Calculated properties

HSE run on Mg2Cd2Hg2S4TeSe (Cm), superlattice with 2/2 periodicity finished: average nearest-neighbor distance around Cd (CN = 4) = 2.610 Å, average nearest-neighbor distance around Hg (CN = 4) = 2.621 Å